Calculated properties

According to DFT-PBEsol, a (100) slab of perovskite erbium orthochromite (5.5 Å film) has a specific surface energy of 1.47 J m⁻².
At the r²SCAN+rVV10 level, a (0001) slab of KBa6Ag3Te14 (P63/mcm) shows a specific surface energy of 0.54 J m⁻².
At the DFT (r2SCAN) level, a (101) slab of Sc5Rh2Al4 (Pbam) shows a specific surface energy of 1.66 J m⁻².
At the DFT (r2SCAN) level, a (312) slab of Y5Ni2 (C2/c) (no spin) shows a specific surface energy of 1.14 J m⁻².
According to DFT (r2SCAN), the (101) surface of YAu (Cmcm) has a specific surface energy of 1.09 J m⁻².
At the DFT (r2SCAN) level, a (10-17) slab of Ca2Al7 (R-3m) shows a specific surface energy of 0.88 J m⁻².
At the DFT (r2SCAN) level, the (101) surface of LaNi2Sn2 (P4/nmm) (ending in La over NiSn) shows a specific surface energy of 1.27 J m⁻².
According to DFT (r2SCAN), a (010) slab of Cs10As2S8ICl3 (Cm) has a specific surface energy of 0.35 J m⁻².